Simulation summary

| Formula | Space group | Case | Method | Remark | Result |
|---|---|---|---|---|---|
| InTe | No. 187 | - | r²SCAN+rVV10 | - | layer electron affinity 3.73 eV; layer thickness between outermost nuclei 5.55 Å; layer strain when freed -0.3 %; layer spacing in the crystal 8.89 Å; shortest contact between layers 4.17 Å |
| PtS2 | No. 164 | - | r²SCAN+rVV10 | - | layer electron affinity 4.63 eV; layer thickness between outermost nuclei 2.49 Å; layer strain when freed -0.8 %; layer spacing in the crystal 5.13 Å; shortest contact between layers 3.37 Å |
| Mn(CO3)2 | R-3 | - | r²SCAN+U+rVV10 | - | layer electron affinity 5.97 eV; layer net moment 3 μB per formula unit; layer thickness between outermost nuclei 2.19 Å; layer strain when freed 0.3 %; layer spacing in the crystal 5.02 Å; shortest contact between layers 3.04 Å |
| Na2Hf(OH)6 | R-3 | - | r²SCAN+rVV10 | - | layer electron affinity 0.96 eV; layer thickness between outermost nuclei 3.82 Å; layer strain when freed -0.7 %; layer spacing in the crystal 4.67 Å; shortest contact between layers 2.07 Å |
| ordered W0.5Mo0.5Se2 | No. 35 | - | r²SCAN+rVV10 | - | layer electron affinity 3.87 eV; layer thickness between outermost nuclei 3.32 Å; layer spacing in the crystal 6.66 Å; shortest contact between layers 3.73 Å |
| C7H8MnN4O3 | No. 2 | - | r²SCAN+rVV10 | - | layer electron affinity 2.12 eV; layer net moment 0.00 μB per formula unit; layer thickness between outermost nuclei 5.53 Å; layer spacing in the crystal 6.08 Å; shortest contact between layers 1.87 Å |
| TaTe2 | No. 194 | layer: kind 2 of 2 | r²SCAN+rVV10 | - | layer electron affinity 4.97 eV; layer thickness between outermost nuclei 3.66 Å; layer spacing in the crystal 6.91 Å; shortest contact between layers 3.93 Å |
| AuSe | No. 12 | - | r²SCAN+rVV10 | - | layer electron affinity 4.61 eV; layer thickness between outermost nuclei 2.76 Å; layer spacing in the crystal 4.01 Å; shortest contact between layers 3.42 Å |
| C7H14ClN10O6Sm | P-1 | - | r²SCAN+rVV10 | 4f levels left out | layer electron affinity 1.66 eV; layer thickness between outermost nuclei 9.29 Å; layer spacing in the crystal 8.30 Å; shortest contact between layers 1.87 Å |